DFT results

cobalt platinum sulfide Co5PtS8 (F-43m, #216) / r2SCAN / computed bandgap 0.00 eV
CaAg3O4 (Pm-3n) / r2SCAN / 450 nm reflectance 16 % / 550 nm reflectance 24 % / 633 nm reflectance 9 % / 650 nm reflectance 6 %